Simulation summary

formula	symmetry	theory	remark	bulk over shear modulus	longitudinal sound speed [km/s]	transverse sound speed [km/s]	mean sound speed [km/s]	Debye temperature [K]	minimum lattice thermal conductivity [W/(m K)]
CaY2Zn2	Cmcm	r2SCAN meta-GGA	metallic, and in good metals electrons carry most of the heat	1.50	4.39	2.61	2.89	292	0.62
tetragonal Sr$_{2}$NiZn$_{3}$Ge$_{4}$	P$\bar{4}$m2, tetragonal	r2SCAN meta-GGA	metallic, and in good metals electrons carry most of the heat	2.13	4.32	2.32	2.59	287	0.69
trigonal MgZnCoF$_{6}$	P$\bar{3}$1c, trigonal	r2SCAN+U	-	2.32	6.16	3.23	3.61	481	1.4
BaSnTeO6	P312	r2SCAN meta-GGA	-	2.27	5.18	2.73	3.05	361	0.93
tetragonal Rh$_{5}$ZnAl$_{4}$	P4/mmm, tetragonal	r2SCAN meta-GGA	metallic, and in good metals electrons carry most of the heat	1.82	6.51	3.67	4.08	514	1.4
orthorhombic MgCu$_{5}$Au$_{6}$	Immm, orthorhombic	r2SCAN meta-GGA	metallic, and in good metals electrons carry most of the heat	5.43	3.56	1.37	1.55	188	0.58
tetragonal BaPdSb	I4$_{1}$md, tetragonal	r2SCAN+rVV10	metallic, and in good metals electrons carry most of the heat	2.43	3.67	1.89	2.12	205	0.44
monoclinic C$_{12}$H$_{22}$BN	P2$_{1}$, monoclinic	r2SCAN+rVV10	-	1.77	4.09	2.32	2.58	397	1.3
orthorhombic Zr$_{2}$Zn$_{3}$In$_{3}$	Pmmm, orthorhombic	r2SCAN meta-GGA	metallic, and in good metals electrons carry most of the heat	1.56	4.82	2.84	3.14	350	0.82
monoclinic Gd(SO$_{4}$)Cl	P2$_{1}$/c, monoclinic	r2SCAN meta-GGA	-	2.13	4.83	2.60	2.90	353	0.93
rhombohedral CeAu3Al7	R-3c	r2SCAN meta-GGA	metallic, and in good metals electrons carry most of the heat	1.52	5.15	3.05	3.38	382	0.90
tetragonal AgAu$_{7}$Sn$_{2}$Sb$_{2}$	I4/mmm, tetragonal	r2SCAN meta-GGA	metallic, and in good metals electrons carry most of the heat	4.34	2.96	1.24	1.41	148	0.38